First-principles data

Calculations on Bi4Ge3O12 [I-43d] with rev-vdW-DF2 yield a volume of the conventional unit cell (76 atoms) of 1176 Å³.
Calculations on ZnO [I4/m] with r²SCAN yield a cell volume (16 atoms) of 225.9 Å³ and a volume per atom of 14.12 Å³.
Calculations on Nd2MgSnO6 [P2_1/c] with HSE yield a volume of the conventional unit cell (20 atoms) of 252.2 Å³.
Calculations on Y2Au3Zn [R-3m] with r²SCAN yield a volume of the unit cell (hexagonal axes) of 365.5 Å³ and a number of formula units Z of 3.
With HSE, we obtain for MgBi2O6 [P4_2/mnm] a conventional cell volume (Z = 2) of 226.0 Å³.
With GGA-PBE, we obtain for HfZrNbN3 [P3m1] a unit cell volume of 69.40 Å³, a number of formula units Z of 1 and a volume per atom of 11.57 Å³.
Calculations on HfRh3 [Pm-3m] with r²SCAN yield a unit cell volume of 60.04 Å³ and a number of formula units Z of 1.
Calculations on K2Pt3Ge4 [I4/mmm] with r2SCAN+rVV10 yield a volume of the unit cell of 393.3 Å³ and a number of atoms in the cell of 18.
Calculations on Ba2SrCaTe4 [P2/m] with GGA-PBEsol yield a conventional cell volume (8 atoms) of 300.6 Å³.
Calculations on ε-titanium(II) oxide with r²SCAN yield a cell volume V (6 atoms) of 61.55 Å³.
With r²SCAN, we obtain for LuPaRh2 [Fm-3m] a cell volume of 315.2 Å³ and a number of formula units Z of 4.
Calculations on BeCu2Cl4 [I-42m] with GFN1-xTB (tight binding) yield a unit-cell volume of 300.4 Å³ and a number of formula units Z of 2.
Calculations on W3Sb7 [Im-3m] with SevenNet-0 (machine-learned potential) yield a unit-cell volume (40 atoms) of 894.7 Å³.
Calculations on Cs3F2Cl [P-3m1] with r²SCAN yield a cell volume (Z = 1) of 189.2 Å³.
Calculations on BaSrCdLaTe4 [P2/m] with HSE yield a unit cell volume of 288.6 Å³ and a number of formula units Z of 1.
Calculations on CaHfCl6 [R-3] with PET-OMat-S (machine-learned potential) yield a volume of the conventional unit cell (hexagonal axes) of 686.6 Å³ and a number of formula units Z of 3.